{"formula": "tetragonal Ir₇Fe₅", "sg": "I4̄m2, no. 119", "xc": "r²SCAN", "modulus of rigidity [GPa]": 117, "elastic modulus (E) [GPa]": 306}
{"formula": "cubic Sn₄Rh₄Ba₃", "sg": "I4̄3m, no. 217", "xc": "r²SCAN", "modulus of rigidity [GPa]": 33.6, "elastic modulus (E) [GPa]": 88.0, "Poisson's ratio ν": 0.31, "volumetric mass density [g/cm^3]": 7.65, "B [GPa]": 76.3, "A^U": 0.00}
{"formula": "orthorhombic Al₄CoY", "sg": "Pmma, no. 51", "xc": "r²SCAN", "modulus of rigidity [GPa]": 78, "elastic modulus (E) [GPa]": 188}
{"formula": "tetragonal Ag₃SiSe₄", "sg": "I4̄2m, no. 121", "xc": "r2SCAN+rVV10", "modulus of rigidity [GPa]": 9, "elastic modulus (E) [GPa]": 26}